Computed values

zinc bromide (ZnBr$_2$) (P-3m1) | r2SCAN+D3(BJ) | lowest zone-centre optic mode frequency (negative when imaginary) 78.34 1/cm
Cu$_3$Au$_2$Sn intermetallic (C2/m) | HSE | lowest zone-centre optic mode frequency (negative when imaginary) 68.07 1/cm
cadmium hafnium nitride (CdHfN$_2$) (P3m1) | HSE | lowest zone-centre optic mode frequency (negative when imaginary) 66.65 1/cm
barium indium germanide (Ba$_2$In$_3$Ge) (R-3m) | PET-MAD-S 1.6 (machine-learned potential) | lowest zone-centre optic mode frequency (negative when imaginary) -32.19 1/cm
Y2Ir2Cu (Immm) | HSE | lowest zone-centre optic mode frequency (negative when imaginary) 85.86 1/cm
strontium telluride (SrTe$_2$) (C2/c) | GGA-PBEsol | lowest zone-centre optic mode frequency (negative when imaginary) 37.85 1/cm | average κ$_L$ at 300 K 1.115 W/(m K) | average κ$_L$ at 300 K (isotopically pure) 1.118 W/(m K)
K3Br2Cl (Cmcm) | r²SCAN | lowest zone-centre optic mode frequency (negative when imaginary) 62.00 1/cm | direction-averaged optical dielectric constant 2.383 | mean long-wavelength refractive index 1.544
Ti$_3$Mn intermetallic (Immm), P = 1.5 GPa | r²SCAN | lowest zone-centre optic mode frequency (negative when imaginary) 89.77 1/cm
CdCN$_2$ (R-3m), +1.5% axial strain in the [11-20] direction | GGA-PBEsol | lowest zone-centre optic mode frequency (negative when imaginary) 182.3 1/cm | direction-averaged optical dielectric constant 4.611 | mean long-wavelength refractive index 2.147
potassium gadolinium telluride (KGdTe$_2$) (R-3m), +1.6% axial strain in the [0001] direction | GGA-PBEsol | lowest zone-centre optic mode frequency (negative when imaginary) 84.89 1/cm
CaSn$_2$ intermetallic (P-3m1), uniaxially strained by +4.5% along [11-20], zero transverse strain | GGA-PBEsol | lowest zone-centre optic mode frequency (negative when imaginary) 113.6 1/cm
MgIn2SnN4 (I-42m), on the lattice of MgGa2SnN4 | PET-OMat-S (machine-learned potential) | lowest zone-centre optic mode frequency (negative when imaginary) 124.6 1/cm
Ga$_6$AlP$_5$As$_2$ (R3m) | r²SCAN | lowest zone-centre optic mode frequency (negative when imaginary) 43.72 1/cm | average κ$_L$ at 300 K 40.42 W/(m K) | phonon thermal conductivity κ$_{ph}$ in the plane normal to c at 300 K 45.70 W/(m K) | c-axis lattice thermal conductivity at 300 K 29.85 W/(m K) | average κ$_L$ at 300 K (isotopically pure) 41.85 W/(m K)
CdSn3Se4 (P4/mmm) | HSE03 | lowest zone-centre optic mode frequency (negative when imaginary) -37.33 1/cm
beryllium zinc oxide (BeZn$_2$O$_3$) (Imm2) | GGA-PBEsol | lowest zone-centre optic mode frequency (negative when imaginary) 116.2 1/cm | average κ$_L$ at 300 K 22.35 W/(m K) | average κ$_L$ at 300 K (isotopically pure) 24.49 W/(m K)
MgHgGe$_2$As$_4$ (I-4), -1.2% axial strain in the [001] direction | PET-OMAD-S (machine-learned potential) | lowest zone-centre optic mode frequency (negative when imaginary) 31.43 1/cm
AsSBr (P63mc) | rev-vdW-DF2 | lowest zone-centre optic mode frequency (negative when imaginary) 23.30 1/cm
Hg3Zn4Te7 (I-4m2) | r²SCAN | lowest zone-centre optic mode frequency (negative when imaginary) 20.21 1/cm | average κ$_L$ at 300 K 1.732 W/(m K) | phonon thermal conductivity κ$_{ph}$ in the plane normal to c at 300 K 2.071 W/(m K) | average κ$_L$ at 300 K (isotopically pure) 1.749 W/(m K)
magnesium cadmium beryllium sulfide (MgCd$_2$BeS$_4$) (Pm) | GGA-PBEsol | lowest zone-centre optic mode frequency (negative when imaginary) 38.30 1/cm | direction-averaged optical dielectric constant 5.463 | mean long-wavelength refractive index 2.337
anti-ThCr2Si2-type La$_2$BiO$_2$, applied [001]–[100] shear of +2.25% | PET-OMAD-S (machine-learned potential) | lowest zone-centre optic mode frequency (negative when imaginary) 48.40 1/cm
ZrAuGa intermetallic (P6$_3$mc) | HSE | lowest zone-centre optic mode frequency (negative when imaginary) 82.87 1/cm
AuAg$_4$ intermetallic (I4/m), P = 5 GPa | GGA-PBEsol | lowest zone-centre optic mode frequency (negative when imaginary) 101.8 1/cm
In$_3$AlAs$_3$Sb (Pmm2), P = 1.5 GPa | GGA-PBEsol | lowest zone-centre optic mode frequency (negative when imaginary) 35.49 1/cm
HgZn$_7$S$_7$Se (P3m1) | PET-MAD-S 1.6 (machine-learned potential) | lowest zone-centre optic mode frequency (negative when imaginary) 19.32 1/cm
LaCuIn2Si (Imm2) | r²SCAN | lowest zone-centre optic mode frequency (negative when imaginary) -46.65 1/cm
mercury bismuth fluoride (HgBi$_2$F$_8$) (C2/m) | r²SCAN | lowest zone-centre optic mode frequency (negative when imaginary) 50.93 1/cm
ZrZn2Ge (P4/mmm) | HSE | lowest zone-centre optic mode frequency (negative when imaginary) 120.6 1/cm
LaTaAs2 (R-3m) | GGA-PBEsol | lowest zone-centre optic mode frequency (negative when imaginary) 96.50 1/cm
sodium gallium fluoride (Na$_2$GaF$_5$) (P4/mmm) | GGA-PBEsol | lowest zone-centre optic mode frequency (negative when imaginary) -112.5 1/cm | direction-averaged optical dielectric constant 1.897 | mean long-wavelength refractive index 1.377 | n$_e$ − n$_o$ 0.029
Cs$_2$GeF$_6$ (Fm-3m) | GGA-PBEsol | lowest zone-centre optic mode frequency (negative when imaginary) 59.61 1/cm
barium copper oxide (BaCu$_2$O$_2$) (I4$_1$/amd) | HSE | lowest zone-centre optic mode frequency (negative when imaginary) 59.35 1/cm
CdGeBr$_6$ (R-3), lattice parameters set to CdSiBr$_6$ values | r²SCAN | lowest zone-centre optic mode frequency (negative when imaginary) 47.96 1/cm